First-principles data

Calculations on LaCuGa$_3$ in I4mm with r2SCAN yield a unit cell volume of 190.6 Å³ and a number of formula units Z of 2. With PET-OMat-S+D3(BJ) (machine-learned potential), we obtain for BiSbTe$_3$ in Cm a unit cell volume of 988.9 Å³ and a number of formula units Z of 6. With GFN1-xTB (tight binding), we obtain for Si$_5$Ge$_3$Sn$_2$ in R3m a unit cell volume (hexagonal axes) of 729.8 Å³ and a number of atoms in the cell of 30. With CHGNet 0.3.0 (machine-learned potential), we obtain for BiCoO$_3$ in R3m a unit cell volume (hexagonal axes, Z = 3) of 176.7 Å³ and a volume per atom of 11.78 Å³. With r2SCAN+rVV10, we obtain for ZrTi(CN$_2$)N$_2$ in P3m1 a unit cell volume of 80.57 Å³ and a number of atoms in the cell of 7. With rev-vdW-DF2, we obtain for CaAuP in P63/mmc a unit cell volume of 123.9 Å³ and a number of formula units Z of 2. Calculations on LiBeN in P6$_3$/mmc with PBEsol yield a unit cell volume (Z = 2) of 46.05 Å³. With r2SCAN, we obtain for Co$_8$Ni in I4/mmm a unit cell volume (Z = 2) of 194.6 Å³. Calculations on CaLi in Pm$\bar{3}$m with PBEsol yield a unit cell volume (2 atoms) of 61.14 Å³. With r2SCAN+rVV10, we obtain for RbBaBr$_3$ in Pnma a unit cell volume (Z = 4) of 825.4 Å³. With r2SCAN, we obtain for CuAu-I GaAlAs$_2$ a unit cell volume of 91.28 Å³ and a number of atoms in the cell of 4. With PET-MAD-S 1.6+D3(BJ) (machine-learned potential), we obtain for monoclinic In3TeSeS in Cm, no. 8 a unit cell volume of 733.9 Å³, a number of atoms in the cell of 24 and a volume per atom of 30.58 Å³.